Mn$_3$Ir$_4$Ga (#47)
functional: DFT-r2SCAN
ΔE$_{hull}$: 40 meV atom⁻¹
cohesion energy: 5.58 eV/atom
density of states at the Fermi level: 0.47 per eV per atom
bare electronic specific heat coefficient γ: 8.96 mJ/(mol K²)
mass density: 14.98 g/cm^3
spin-orbit-corrected formation energy per atom: -0.430 eV/atom

SrPdCu$_2$Ga$_4$ (#166)
functional: DFT-r2SCAN
ΔE$_{hull}$: 100 meV atom⁻¹
cohesion energy: 3.49 eV/atom
density of states at the Fermi level: 0.32 per eV per atom
bare electronic specific heat coefficient γ: 6.00 mJ/(mol K²)
mass density: 6.92 g/cm^3

LaPt$_7$Sb$_2$P$_2$ (#139)
functional: DFT-r2SCAN
ΔE$_{hull}$: 122 meV atom⁻¹
cohesion energy: 5.28 eV/atom
density of states at the Fermi level: 0.35 per eV per atom
bare electronic specific heat coefficient γ: 10.0 mJ/(mol K²)
mass density: 12.73 g/cm^3
spin-orbit-corrected formation energy per atom: -0.609 eV/atom

VCoPt$_3$ (#15)
functional: DFT-r2SCAN
ΔE$_{hull}$: 44 meV atom⁻¹
cohesion energy: 5.68 eV/atom
density of states at the Fermi level: 0.71 per eV per atom
bare electronic specific heat coefficient γ: 8.40 mJ/(mol K²)
mass density: 16.33 g/cm^3
spin-orbit-corrected formation energy per atom: -0.378 eV/atom